DFT results

r2SCAN gives Y₆InGa₂ (space group Immm) a magnetization M of 0.00 Bohr magnetons per atom.
r2SCAN+U gives Co6OF11 (space group C2) a magnetization M of 0.06 Bohr magnetons per atom.
r2SCAN+U gives Cr3(P2O7)2 (space group P-1) a magnetization M of 0.00 Bohr magnetons per atom.
r2SCAN+rVV10 predicts that L12 Fe₃Ga (+4.5% shear strain between [001] and [110]) has a magnetization M of 1.81 Bohr magnetons per atom.
LDA predicts that the (10-11) surface of Fe4Ni (space group R-3m) (8.4 Å film) has a magnetization M of 2.29 Bohr magnetons per atom.
LDA predicts that CrRu5Si4 (space group P4/mmm) (remark: not the ground state) has a magnetization M of 0.00 Bohr magnetons per atom.
r2SCAN gives Hf₃Mn₂Ga₆ (space group Pmmn) a magnetization M of 0.00 Bohr magnetons per atom.
PBEsol gives VAg₃ (space group I4/mmm) (remark: not the ground state) a magnetization M of 0.68 Bohr magnetons per atom.
HSE06 gives PbCoMnF₆ (space group R3) a magnetization M of 0.22 Bohr magnetons per atom.
PBE0 gives Ba₇Pb(O₂)₈ (space group I4mm) a magnetization M of 0.00 Bohr magnetons per atom.
LDA predicts that U2Co3Si (space group P63/mmc) (+2.4% biaxial strain in the (0001) plane) has a magnetization M of 0.00 Bohr magnetons per atom.
r2SCAN+U gives NaVO₂ (space group C2/m) a magnetization M of 0.00 Bohr magnetons per atom.
r2SCAN predicts that Rb₄Pt₃S₅ (space group R3̄) has a magnetization M of 0.00 Bohr magnetons per atom.
r2SCAN gives MoMnFe₂ (space group F4̄3m) a magnetization M of 1.48 Bohr magnetons per atom.
PBEsol predicts that Mn₃Ir₄Ga (space group Pmmm) (remark: doubtful) has a magnetization M of 0.42 Bohr magnetons per atom.
r2SCAN+rVV10 gives KCr₂Se₄ (space group P2/m) a magnetization M of 0.76 Bohr magnetons per atom.